Computed values

tetragonal Cu₂FeSiS₄ (I4̄2m), 600 K; DFT-r2SCAN; cubic force at classical thermal amplitudes (% of harmonic) 28; percentage share of four-phonon interactions in the scattering of heat-conducting phonons 24; 100 × κC/(κP + κC) 6
monoclinic CrP₃O₉ (chromium metaphosphate) (P2₁/c), 300 K; r²SCAN+U; cubic force at classical thermal amplitudes (% of harmonic) 13; percentage share of four-phonon interactions in the scattering of heat-conducting phonons 34; 100 × κC/(κP + κC) 23
monoclinic Bi₃FeO₇ (P2₁), 600 K; r²SCAN+U; cubic force at classical thermal amplitudes (% of harmonic) 22; percentage share of four-phonon interactions in the scattering of heat-conducting phonons 13; 100 × κC/(κP + κC) 45